First-principles data

Formula & Space group & Case & Theory & Remark & Result \\
\hline
PSSc$_2$ & P4/mmm & - & r2SCAN & - & resistivity at 300 K of a square wire 8 nm wide in r2SCAN 25.3 μΩ cm \\
stillwellite-type AsBBaO$_5$ & - & temperature: 300 & PBEsol & - & lattice thermal conductivity along c at 300 K by the Boltzmann equation in PBEsol 2.58 W/(m K) \\
CH$_{10}$AlFN$_2$O$_6$P$_2$ & Cmcm & antisite O on the F sublattice (OF) & r2SCAN+rVV10 with HSE06 band edges & further charges may be stable & emission width at 300 K (electron capture at charge 0) 0.92 eV \\
Fe$_{14}$MnSi & Cmmm & - & r2SCAN + spin-orbit coupling & - & spin magnetisation 2.41 T \\